{"compound": "Ni2PtAu", "space_group": "P4/mmm", "method": "r2SCAN + spin-orbit coupling", "MAE density [MJ/m³]": 1.86, "μ₀H_K [T]": 11, "κ (magnetic hardness)": 3.65, "theoretical maximum energy product [kJ/m³]": 35, "spin part of the magnetisation [T]": 0.42}
{"compound": "V₂MoSe₂S₄", "space_group": "P3m1", "method": "r2SCAN + spin-orbit coupling", "MAE density [MJ/m³]": -0.21, "MAE [meV per magnetic atom]": -0.11}